DFT results

Ba2Au4GeSi3 [P-4m2] by r2SCAN → theoretical band gap with spin-orbit coupling 0.00 eV
InGaAlAs3 [P3m1], (11-20)-oriented surface, 8.2 Å film by MGGAC → surface electron affinity 4.00 eV